Computed values

Formula & Symmetry & Case & Functional & Result \\
\hline
TaCrAlC & P63/mmc & random alloy & DFT-r2SCAN & mean sizes of spin moments in atomic spheres (Cr) 1.73 μB \\
V$_{x}$Zr$_{1-x}$N (x = 0.5) & Fm-3m, No. 225 & randomly mixed alloy & DFT-r2SCAN & mean sizes of spin moments in atomic spheres (V) 1.53 μB \\